Computed values

## anti-bixbyite Mg3P2
r2SCAN+rVV10 results
total spin moment: 0.00 μB per formula unit

## barium ruthenium tantalum oxide Ba2RuTaO6 (Fm-3m)
revPBE results
total spin moment: 0.99 μB per formula unit

## Ta3N3SeS2 (P-31m)
B3LYP results
total spin moment: 0.00 μB per formula unit

## magnesium manganese fluoride MgMnF5 (P-1)
r2SCAN+U results
total spin moment: 0.00 μB per formula unit

## copper aluminum sulfide CuAlS2 (Cmmm)
DFT (r2SCAN) results
total spin moment: 0.00 μB per formula unit

## nickel iron osmium oxide NiFe2OsO6 (R3)
DFT (r2SCAN) results
total spin moment: 0.00 μB per formula unit

## copper gallium oxide CuGaO2 (P3m1)
PBE+U results
total spin moment: 0.13 μB per formula unit

## Pt3In2 intermetallic (P63/mmc)
DFT (r2SCAN) results
total spin moment: 0.00 μB per formula unit

## hafnium titanium zinc nitride HfTiZnN (Cmcm)
DFT (r2SCAN) results
total spin moment: 0.00 μB per formula unit

## Na4Mg(CN2)3 (Im-3m)
DFT (r2SCAN) results
total spin moment: 0.00 μB per formula unit

## rubidium manganese vanadium fluoride Rb2MnVF6 (Fm-3m)
r2SCAN+U results
total spin moment: 2.0 μB per formula unit

## NaCo3O6·2H2O (C2/m)
r2SCAN+U results
total spin moment: 0.00 μB per formula unit